Compound  Space group  Method  Result
monoclinic RbH2PO4  P21/c  r2SCAN meta-GGA  effective electron mass at 14° to the [10−1] direction 0.50 m_0; b-axis electron effective mass 0.51 m_0; electron effective mass along [101] 0.52 m_0
NiCr2PaO8  I-4m2, no. 119  r²SCAN+U  in-plane (ab) electron effective mass 6.5 m_0; electron effective mass along the c axis 3.3 m_0
Ba3IrO6  P4/mnc, no. 128  r2SCAN meta-GGA  in-plane (ab) electron effective mass 2.0 m_0; electron effective mass along the c axis 1.1 m_0
CsMg4BiSb2  P4/mmm  r²SCAN+rVV10  in-plane (ab) electron effective mass 0.33 m_0; electron effective mass along the c axis 0.48 m_0